[PBEsol] SmCo2N2 [I4/mmm, No. 139]: unit cell volume (10 atoms) = 108.1 Å³
[PBEsol] NiGaP [F-43m, No. 216]: unit cell volume (Z = 4) = 165.8 Å³
[PBEsol] ZB gallium arsenide: unit cell volume (Z = 4) = 181.8 Å³, volume per atom = 22.72 Å³
[r2SCAN] AgIn5S8 [F-43m, No. 216]: unit cell volume (56 atoms) = 1289 Å³
[PBE+D4] sphalerite-type cadmium selenide: unit cell volume = 229.8 Å³, number of formula units Z = 4
[PBE+U] Cs2AgNi3F12 [R-3m, No. 166]: unit cell volume (hexagonal axes) = 871.0 Å³, number of formula units Z = 3, volume per atom = 16.13 Å³
[r2SCAN] Zr2O [P-3m1, No. 164]: unit cell volume = 48.28 Å³, number of atoms in the cell = 3, volume per atom = 16.09 Å³
[PBEsol] ordered W0.5Mo0.5Si2 [Cmme, No. 67]: unit cell volume (24 atoms) = 320.8 Å³
[r²SCAN+rVV10] lead(II) oxide [Aem2, No. 39]: unit cell volume (Z = 28) = 1070 Å³
[r2SCAN] YAl15N16 [P-42m, No. 111]: unit cell volume (32 atoms) = 346.9 Å³
[optB88-vdW] beryllium bromide [Ibam, No. 72]: unit cell volume = 316.2 Å³, number of atoms in the cell = 12
[MACE-MPA-0 (machine-learned potential)] BaSrAu4O8 [I-4]: unit cell volume = 430.0 Å³, number of formula units Z = 2, volume per atom = 15.36 Å³
[r²SCAN+D3(BJ)] PtPdTe3S [P3m1, No. 156]: unit cell volume = 135.1 Å³, number of atoms in the cell = 6
[r2SCAN] MnGa3 [P42/mnm, No. 136]: unit cell volume (16 atoms) = 265.4 Å³
[r²SCAN+U] Tl7Fe2F11 [Imm2, No. 44]: unit cell volume (Z = 2) = 738.0 Å³
[PET-OMat-S (machine-learned potential)] Co4Cu3 [P3m1, No. 156]: unit cell volume = 157.5 Å³, number of formula units Z = 2, volume per atom = 11.25 Å³